Computed values

C8H2Cu2N12O (C2/c, no. 15)
functional: r2SCAN+rVV10 shifted to the HSE06 gap
refractive index at 589 nm for light polarized along b: 1.66
refractive index at 589 nm for light polarized nearly perpendicular to the ab plane: 1.81
RI at 589 nm (vibration direction 8° from a): 1.91

ordered NaMgAs0.5P0.5 (P4mm, no. 99)
functional: r2SCAN shifted to the HSE06 gap
RI at 589 nm (polarization ⊥ c): 3.06
real part of the refractive index for E ∥ c at 589 nm: 2.86

PtTe2S6 (C2/m)
functional: r2SCAN+rVV10 shifted to the HSE06 gap
RI at 589 nm (vibration direction 20° from a): 3.38
589 nm refractive index for polarization 42° off the c-axis: 4.17
refractive index at 589 nm for light polarized along b: 4.46

PbSbO2Cl (Cmcm)
functional: r2SCAN shifted to the HSE06 gap
na(589 nm): 2.36
refractive index at 589 nm for light polarized along b: 2.31
real part of the refractive index for E ∥ c at 589 nm: 2.39
observed: refractive index 2.35 (nadorite, single crystal, at 671 nm, lithium light), refractive index 2.35 (nadorite, at 589 nm)

SnHfMg2N4 (P2/m, no. 10)
functional: r2SCAN shifted to the HSE06 gap
589 nm refractive index for polarization 9° off the c-axis: 2.50
refractive index at 589 nm nearly parallel to a*: 2.66
refractive index at 589 nm for light polarized along b: 2.70

IrPtCuS4 (Imma, no. 74)
functional: r2SCAN shifted to the HSE06 gap
na(589 nm): 4.10
refractive index at 589 nm for light polarized along b: 4.14
real part of the refractive index for E ∥ c at 589 nm: 3.96

inverse spinel Fe2MgO4 (Imma, no. 74)
functional: r2SCAN+U shifted to the HSE06 gap
na(589 nm): 2.19
refractive index at 589 nm for light polarized along b: 2.18
real part of the refractive index for E ∥ c at 589 nm: 2.24
observed: Fe2MgO4 (magnesioferrite, Fd-3m): refractive index 2.39 (at 589 nm); Fe2MgO4 (spinel, Fd-3m): refractive index 2.35 (at 589 nm)

Mn2VF6 (P42/mnm)
functional: r2SCAN+U shifted to the HSE06 gap
RI at 589 nm (polarization ⊥ c): 1.53
real part of the refractive index for E ∥ c at 589 nm: 1.54

CdAg2O4 (I41/amd, no. 141)
functional: r2SCAN shifted to the HSE06 gap
RI at 589 nm (polarization ⊥ c): 3.08
real part of the refractive index for E ∥ c at 589 nm: 2.19

Hg2OsCl8 (C2/m)
functional: r2SCAN+rVV10 shifted to the HSE06 gap
refractive index at 589 nm for light polarized along b: 1.99
RI at 589 nm (vibration direction 29° from a): 2.35
589 nm refractive index for polarization 55° off the c-axis: 2.45

(NH4)2VOF4·H2O (P21/c)
functional: r2SCAN+U+rVV10 shifted to the HSE06 gap
589 nm refractive index for polarization 40° off the c-axis: 1.46
RI at 589 nm (vibration direction 48° from a): 1.55
refractive index at 589 nm for light polarized along b: 1.55

CaAl2N8H16 (Pc, no. 7)
functional: r2SCAN+rVV10 shifted to the HSE06 gap
refractive index at 589 nm for light polarized along b: 1.61
RI at 589 nm (vibration direction 35° from a): 1.63
589 nm refractive index for polarization 36° off the c-axis: 1.64

MnZnMg2O4 (I-42m, no. 121)
functional: r2SCAN+U shifted to the HSE06 gap
RI at 589 nm (polarization ⊥ c): 1.86
real part of the refractive index for E ∥ c at 589 nm: 1.85

UTl2NaSe4 (P2/m, no. 10)
functional: r2SCAN+rVV10 shifted to the HSE06 gap
RI at 589 nm (vibration direction 30° from a): 3.08
refractive index at 589 nm for light polarized along b: 3.38
589 nm refractive index for polarization 13° off the c-axis: 3.63

K2CsTeCl (Cmcm, no. 63)
functional: r2SCAN+rVV10 shifted to the HSE06 gap
na(589 nm): 1.86
refractive index at 589 nm for light polarized along b: 1.90
real part of the refractive index for E ∥ c at 589 nm: 1.87

Sr2Ca2P2O (I4/mmm)
functional: r2SCAN shifted to the HSE06 gap
RI at 589 nm (polarization ⊥ c): 2.90
real part of the refractive index for E ∥ c at 589 nm: 2.71

Ga2CuLiTe4 (I-4, no. 82)
functional: r2SCAN+rVV10 shifted to the HSE06 gap
RI at 589 nm (polarization ⊥ c): 3.50
real part of the refractive index for E ∥ c at 589 nm: 3.45

BiMg (P212121, no. 19)
functional: r2SCAN+rVV10 shifted to the HSE06 gap
na(589 nm): 3.92
refractive index at 589 nm for light polarized along b: 4.36
real part of the refractive index for E ∥ c at 589 nm: 3.95

Tb(OH)2Cl (P21/m)
functional: r2SCAN shifted to the HSE06 gap
refractive index at 589 nm nearly parallel to a*: 1.79
refractive index at 589 nm for light polarized along b: 1.84
589 nm refractive index for polarization 6° off the c-axis: 1.84

CdI2 (R-3m, no. 166)
functional: r2SCAN+rVV10 shifted to the HSE06 gap
RI at 589 nm (polarization ⊥ c): 2.35
real part of the refractive index for E ∥ c at 589 nm: 2.32
observed: CdI2 (phase not stated): refractive index 2.7 (at 600 nm)

Sr2IBrF2 (P4mm, no. 99)
functional: r2SCAN+rVV10 shifted to the HSE06 gap
RI at 589 nm (polarization ⊥ c): 1.87
real part of the refractive index for E ∥ c at 589 nm: 1.83

C10H11MnO3 (P21/m, no. 11)
functional: r2SCAN+rVV10 shifted to the HSE06 gap
RI at 589 nm (vibration direction 40° from a): 1.84
refractive index at 589 nm for light polarized along b: 1.87
589 nm refractive index for polarization 34° off the c-axis: 1.89

Mo2TaO8 (Cm, no. 8)
functional: r2SCAN+U shifted to the HSE06 gap
589 nm refractive index for polarization 26° off the c-axis: 2.30
RI at 589 nm (vibration direction 32° from a): 2.45
refractive index at 589 nm for light polarized along b: 2.46

BiMnRb (P4/nmm, no. 129)
functional: r2SCAN+rVV10 shifted to the HSE06 gap
RI at 589 nm (polarization ⊥ c): 4.00
real part of the refractive index for E ∥ c at 589 nm: 3.51